DSH run on bismuth oxide [P31c] finished: calculated band gap Eg = 2.72 eV [experimental value: Bi2O3 (α): band gap 2.85 eV (indirect)]
mBEEF run on MgHfTe2 [P63/mmc] finished: N(E) within ~0.2 eV of EF = 0.028 states/eV per atom
r2SCAN run on MnFePtNi [Pmmm] finished: net magnetization = 0.00 μB/atom
HSE06+SOC run on ThZr2F12 [C2/m], holes (remark: The holes are so heavy that they may hop rather than move in bands, which the calculation assumes) finished: (PF/τ)_max (300 K) = 8.1 ×10¹⁰ W/(m K² s), (PF/τ)_max (600 K) = 6.9 ×10¹⁰ W/(m K² s), (PF/τ)_max (900 K) = 6.1 ×10¹⁰ W/(m K² s)